Calculated properties

* orthorhombic TeO2 (Fdd2), Sb replacing Te (Sb_Te): r2SCAN with HSE06 band edges acceptor ionization energy (−1/0) 1.46 eV, (−1/0) thermodynamic transition level below the conduction band edge 2.95 eV
* orthorhombic CeCoInCl6 (Pnn2): r2SCAN+U maximum atomic magnetic moment μ_max 2.69 μB, magnetization 0.00 T